Computed values

Within DFT-r2SCAN, Au1 Ni4 Ta1 (space group F-43m) is found to have an electrons per atom (filled shells, Ta 5d) of 4.1, a band centre from the Fermi level (filled shells, Ta 5d) of -3.32 eV, an electrons per atom (filled shells, Ni 3d) of 8.9, a band centre from the Fermi level (filled shells, Ni 3d) of -2.20 eV, an electrons per atom (filled shells, Au 5d) of 9.6 and a band centre from the Fermi level (filled shells, Au 5d) of -5.62 eV.

Within DFT-r2SCAN, Sc4RuCu2Zn (space group R-3m) is found to have a wavelength (dip in reflectance) of 650 nm and a reflectance (dip in reflectance) of 42 %.

Within r²SCAN+rVV10, cubic BaSnO3(100) covered by cubic LiCl(100) is found to have a work of separation of 0.811 J/m², a shortest distance across of 1.98 Å and an interface dipole of 0.697 eV.

Ac3 Ge1 Zn1 (space group C2/m) was studied in DFT-r2SCAN, where its states at Fermi level with spin-orbit coupling equals 0.78 per eV per atom.

Ce3Al (space group P63/mmc) was studied in DFT-HSE06, where its spin moment of Ce equals 1.20 μB.

Ir6 Sb3 Si1 Sr1 (space group P-6m2) was studied in DFT-r2SCAN, where its calculated band gap with spin-orbit coupling equals 0.00 eV.

P63mc AlN(11-20) on Cm AlGa3N4(010) [wurtzite (11-20)] was studied in r²SCAN+rVV10, where its work of separation equals 4.84 J/m², its shortest distance across equals 1.88 Å and its interface dipole equals -0.324 eV.

Within r²SCAN+rVV10, Bi1 Cs4 Na2 Sb1 (space group P-6m2) is found to have an energy above hull of 1 meV/atom, a cohesive energy of 1.89 eV/atom, a density of 4.15 g/cm³ and a formation energy with spin-orbit coupling of -0.550 eV/atom.